Calculated properties

Compound, Symmetry, System, Functional, Remark, Result
Hf on a F-terminated diamond (100) substrate, -, -, r2SCAN with HSE06 band edges, this method failed its lab check, n-type Schottky barrier 0.90 eV; p-type Schottky barrier 4.40 eV
Ta3Pt5, P4/mmm, -, r²SCAN, -, E_form -0.72 eV atom⁻¹
FeCu2Ga4, I4/mmm, -2% biaxial strain in the (100) plane, HSE, -, frequency of the lowest Γ-point optical mode (negative values denote imaginary frequencies) 73.28 cm-1
monoclinic Ni6CuZn2, "C2/m, no. 12", -, r²SCAN, -, average Bader volume of Ni 11.2 Å^3; average Bader volume of Cu 11.1 Å^3; average Bader volume of Zn 10.6 Å^3
CsCl-type CaTl, -, -, r²SCAN, -, computed E_gap 0.00 eV
monoclinic InVF4, "C2/c, no. 15", -, r2SCAN+U and HSE06, -, high-frequency dielectric constant 3.44; index of refraction (n) 1.85; birefringence δ 0.152; reflectivity below the band gap 0.090; electronic polarizability α_e 9.49 Å³ per formula unit; highest infrared-active longitudinal optical mode frequency 631 cm-1
trigonal Te4As3PI4, "P3m1, no. 156", uniaxially strained by +0.8% along [1-100], rVV10, -, frequency of the lowest Γ-point optical mode (negative values denote imaginary frequencies) 58.83 cm-1
stannite-type copper zinc silicon sulfide, -, Cu-site Mg (MgCu), HSE, -, E(+1/0) - E_VBM 2.50 eV; donor ionization energy (+1/0) 0.04 eV
tetragonal NH4InBr4, "I41/a, no. 88", -, r2SCAN+rVV10 shifted to the HSE06 gap, -, real part of the refractive index at 589 nm with the electric field perpendicular to c 1.84; real part of the refractive index for E ∥ c at 589 nm 1.83
monoclinic potassium amide (KNH2), "P21/m, no. 11", -, r2SCAN+rVV10, -, ∂E_g/∂p 137 meV/GPa; computed bandgap volume deformation potential α_V -2.84 eV; computed slope of the minimum direct gap vs. ln(V/V_0) -3.16 eV; bulk modulus B 20.7 GPa
BaAg2InSn, I-4m2, -, optB86b-vdW, -, atomic volume 26.6 A^3/atom
BiP4O12, C2/c, -, r²SCAN, -, vibrational contribution to the free energy at 50 K 94 meV atom⁻¹; vibrational contribution to the free energy at 100 K 93 meV atom⁻¹; vibrational contribution to the free energy at 200 K 85 meV atom⁻¹; vibrational contribution to the free energy at 298 K 71 meV atom⁻¹; vibrational contribution to the free energy at 600 K -3 meV atom⁻¹; vibrational contribution to the free energy at 1000 K -151 meV atom⁻¹
P-3m1 Ta2C(10-10) on F-43m BAs(110), -, -, r2SCAN+rVV10, this method failed a lab check: work of separation, work of separation per unit area 3.33 J/m^2
orthorhombic ordered Ba0.5Ca0.5PdAl2, "Amm2, no. 38", -, r²SCAN, -, average Bader volume of Ba 27.3 Å^3; average Bader volume of Ca 16.2 Å^3; average Bader volume of Pd 33.8 Å^3; average Bader volume of Al 17.5 Å^3
tetragonal Y2MgSn, "P4/mmm, no. 123", -, r²SCAN, "metallic, and in good metals electrons carry most of the heat", B/G ratio 1.84; longitudinal sound velocity 4.37 km s⁻¹; S-wave velocity V_S 2.45 km s⁻¹; average speed of sound 2.73 km s⁻¹; T_Debye 273 K; minimum lattice thermal conductivity 0.58 W/(m·K)
triclinic Zr2ON2, "P1, no. 1", "vacant Zr site (VZr), on the 1a site, fractional coordinates 0.79, 0.32, 0.04", r2SCAN with HSE06 band edges, further charges may be stable, "no-phonon line energy for electron trapping by the defect in charge state +2 1.33 eV; relaxation energy E_rel (electron capture, initial charge +2) 1.12 eV"